tetragonal Hf-Zn-Pb compound Hf3Zn2Pb (P4/mmm) by vdW-DF2 → volume of the conventional unit cell 129.1 Å³, number of atoms in the cell 6, volume per atom 21.52 Å³
tetragonal Sc-Cu-Al compound Sc3CuAl2 (P4/mmm) by SevenNet-l3i5 (machine-learned potential) → conventional cell volume 112.7 Å³, number of atoms in the cell 6